First-principles data

## Mn$_3$Cr(PO$_4$)$_4$ [No. 1]
harmonic phonons (r2SCAN+U, with PBEsol+U's Born charges) results
r2SCAN+U top-to-bottom frequency ratio of the first phonon gap (1 if gapless): 1.08
E$_{ZPE}$ (r²SCAN+U): 93.0 meV atom⁻¹
lattice vibrational entropy at 298 K from r²SCAN+U harmonic phonons: 353 J/(mol K)
phonon heat capacity at 298 K in the harmonic approximation (r2SCAN+U): 384 J/(mol K)